PdRh2Te6 [#12] was studied in HSE06, where its bandgap calculated with spin–orbit coupling (SOC) equals 0.00 eV.